ScMoO4 (P-1), no spin; r2SCAN; average volume per atom 11 Å³/atom
Ta2Mn3Fe (P4/mmm); r2SCAN; average volume per atom 14 Å³/atom
tetragonal Pt₃LuGe (No. 99); r²SCAN-L; average volume per atom 19 Å³/atom
half-Heusler PtTiGe; PBEsol; average volume per atom 17 Å³/atom
tetragonal Au₂RbCsH₆ (No. 119); BLYP; average volume per atom 21 Å³/atom
rhombohedral V₃GaZn₂O₈ (No. 148); r²SCAN+U; average volume per atom 11 Å³/atom
orthorhombic FeMnPo₂ (No. 49); r²SCAN+rVV10; average volume per atom 28 Å³/atom
tetragonal AuK₅O₂Se (No. 123); MACE-MPA-0+D3(BJ) (machine-learned potential); average volume per atom 28 Å³/atom
Rb2CdSnCl6 (R-3); HSE06; average volume per atom 31 Å³/atom
Ba2CaB2SeS5 (Cm); SevenNet-l3i5+D3(BJ) (machine-learned potential); average volume per atom 24 Å³/atom
K2AlF6 (P-3m1), at 20 GPa; OFR2; average volume per atom 10 Å³/atom
orthorhombic Rh₅NbSc₂ (No. 55); r2SCAN; average volume per atom 16 Å³/atom